Calculated properties

crystal & space group & method & remark & result \\
\hline
MnCrTa & Imma & r²SCAN & - & N(E$_F$) 1.00 per eV per atom \\
(110) Cu$_3$GeS$_4$ surface & P$\bar{4}$3m & r2SCAN+rVV10 & perhaps lowered by a distortion & E$_{surf}$ 0.5 J/m^2 \\